tetragonal CaPdAl<sub>3</sub> [I4mm] / r²SCAN / quadrupole coupling size (Pd): 21.2 MHz / highest NQR line (Pd): 6.35 MHz